* GaLu4Mg3 (space group P4/mmm, no. 123): PET-OMAD-S (machine-learned potential) (remark: without LO-TO splitting) top optical phonon 228 cm-1
* ilmenite-type SnCaO3: PBEsol (remark: without LO-TO splitting) top optical phonon 601 cm-1